BaLaAgSe3 (Pnma) by r2SCAN+rVV10 -> energy above the ground-state hull 26 meV atom⁻¹, cohesive energy of the solid 4.79 eV atom⁻¹, theoretical density 6.19 g/cm3
TcK₅O₄Cl₂ (Amm2) by r²SCAN -> energy above the ground-state hull 35 meV atom⁻¹, cohesive energy of the solid 3.90 eV atom⁻¹, theoretical density 2.60 g/cm3